AgCd2AlTe4 (I-42m), electrons / HSE06 + spin-orbit coupling / Seebeck coefficient at 600 K and a carrier concentration of 1e+18 cm⁻³: -319 uV/K / Seebeck coefficient at 600 K and a carrier concentration of 1e+19 cm⁻³: -143 uV/K / Seebeck coefficient at 600 K and a carrier concentration of 1e+20 cm⁻³: -47 uV/K